Compound, Symmetry, Functional, Remark, Result
dolomite-type MgSnB2O6, -, DFT-r2SCAN, -, highest phonon frequency ω_max 1412 cm⁻¹; highest Γ-point LO phonon wavenumber 1412 cm⁻¹; average phonon frequency ⟨ω⟩ 555 cm⁻¹; θ_D (from mean phonon frequency) 1065 K; width of the largest phonon bandgap 287 cm⁻¹; ZPVE 103.2 meV/atom
tetragonal ScTbGe, "I4/mmm, No. 139", DFT-r2SCAN, -, highest phonon frequency ω_max 272 cm⁻¹; average phonon frequency ⟨ω⟩ 139 cm⁻¹; θ_D (from mean phonon frequency) 266 K; width of the largest phonon bandgap 0 cm⁻¹; ZPVE 25.8 meV/atom; heat capacity per unit mass at constant volume and 298 K 0.260 kJ/(kg K)
orthorhombic PdCaP2O7, "Imma, No. 74", DFT-r2SCAN, -, highest phonon frequency ω_max 1277 cm⁻¹; highest Γ-point LO phonon wavenumber 1277 cm⁻¹; average phonon frequency ⟨ω⟩ 485 cm⁻¹; θ_D (from mean phonon frequency) 931 K; width of the largest phonon bandgap 130 cm⁻¹; ZPVE 90.3 meV/atom
trigonal IrFeSrO6, "P312, No. 149", r2SCAN+U, -, highest phonon frequency ω_max 722 cm⁻¹; highest Γ-point LO phonon wavenumber 722 cm⁻¹; average phonon frequency ⟨ω⟩ 346 cm⁻¹; θ_D (from mean phonon frequency) 664 K; width of the largest phonon bandgap 24 cm⁻¹; ZPVE 64.4 meV/atom
rhombohedral AlInO3, "R-3, No. 148", DFT-r2SCAN, -, highest phonon frequency ω_max 748 cm⁻¹; highest Γ-point LO phonon wavenumber 748 cm⁻¹; average phonon frequency ⟨ω⟩ 404 cm⁻¹; θ_D (from mean phonon frequency) 775 K; width of the largest phonon bandgap 0 cm⁻¹; ZPVE 75.1 meV/atom
CuRuF5, Imm2, DFT-r2SCAN, "has imaginary modes; may be too low, without LO-TO splitting", highest phonon frequency ω_max 656 cm⁻¹
monoclinic NdK3As2S8, "C2/c, No. 15", r2SCAN+rVV10, -, highest phonon frequency ω_max 469 cm⁻¹; highest Γ-point LO phonon wavenumber 469 cm⁻¹; average phonon frequency ⟨ω⟩ 188 cm⁻¹; θ_D (from mean phonon frequency) 361 K; width of the largest phonon bandgap 112 cm⁻¹; ZPVE 35.0 meV/atom
B19 PdTi, -, DFT-r2SCAN, -, highest phonon frequency ω_max 238 cm⁻¹
cubic Y3Sb5O12, "I-43m, No. 217", DFT-r2SCAN, -, highest phonon frequency ω_max 713 cm⁻¹; highest Γ-point LO phonon wavenumber 702 cm⁻¹; average phonon frequency ⟨ω⟩ 313 cm⁻¹; θ_D (from mean phonon frequency) 601 K; width of the largest phonon bandgap 17 cm⁻¹; ZPVE 58.2 meV/atom
tetragonal gadolinium vanadate, "P4/nbm, No. 125", DFT-r2SCAN, -, highest phonon frequency ω_max 939 cm⁻¹; highest Γ-point LO phonon wavenumber 917 cm⁻¹; average phonon frequency ⟨ω⟩ 377 cm⁻¹; θ_D (from mean phonon frequency) 723 K; width of the largest phonon bandgap 180 cm⁻¹; ZPVE 70.1 meV/atom
orthorhombic Mo2CaO4, "Pmmn, No. 59", r2SCAN+U, -, highest phonon frequency ω_max 621 cm⁻¹; highest Γ-point LO phonon wavenumber 620 cm⁻¹; average phonon frequency ⟨ω⟩ 342 cm⁻¹; θ_D (from mean phonon frequency) 655 K; width of the largest phonon bandgap 13 cm⁻¹; ZPVE 63.5 meV/atom